r²SCAN+U gives SrCr2(SeO3)4 (space group P2/m, monoclinic) a magnetic moment per atom of 0.0 Bohr magnetons per atom.
r²SCAN+U predicts that CeBiFe2O6 (space group Pc, monoclinic) has a magnetic moment per atom of 0.1 Bohr magnetons per atom.